First-principles data

formula, symmetry, case, functional, change of the net moment by a vacancy [μB]
Ba2CdAs2, Ibam, neutral Cd vacancy, DFT (r2SCAN), 0.00